r2SCAN gives Al2 Si2 Sr1 [No. 164] a DOS at E_F of 0.081 per eV per atom. r2SCAN gives Mn4GaSnC2 [P-6m2] a DOS at E_F of 0.46 per eV per atom. r2SCAN gives Rh2 Sb2 Sr1 [No. 129] a DOS at E_F of 0.50 per eV per atom. r2SCAN predicts that Hf2Nb4C3As3 [C2/c] has a DOS at E_F of 0.25 per eV per atom. r2SCAN predicts that Ni2 Pd6 Ti1 [No. 12] has a DOS at E_F of 0.80 per eV per atom. r2SCAN gives Fe6 Ga1 Sc12 [No. 204] a DOS at E_F of 0.88 per eV per atom. r2SCAN predicts that Ca1 Rh2 Sn4 [No. 62] has a DOS at E_F of 0.29 per eV per atom. r2SCAN predicts that B2 C1 Fe2 Y1 [No. 139] has a DOS at E_F of 0.39 per eV per atom. r2SCAN+U predicts that As1 Cr1 O6 Rh1 [No. 163] has a DOS at E_F of 0.39 per eV per atom. r2SCAN predicts that Ce1 Pd2 Sn3 [No. 57] has a DOS at E_F of 0.41 per eV per atom. r2SCAN predicts that In1 Mg4 Sn5 [No. 123] has a DOS at E_F of 0.44 per eV per atom. r2SCAN predicts that In1 N1 Y2 Zr1 [No. 123] has a DOS at E_F of 0.38 per eV per atom. r2SCAN predicts that NaHoPd6O8 [Pm-3] has a DOS at E_F of 0.14 per eV per atom. r2SCAN predicts that YbAuIn2 [Cmcm] has a DOS at E_F of 0.51 per eV per atom. r2SCAN predicts that C2 Co2 La1 [No. 139] has a DOS at E_F of 0.42 per eV per atom. r2SCAN predicts that Cr4 Rb1 Se8 Ti1 [No. 12] has a DOS at E_F of 0.15 per eV per atom.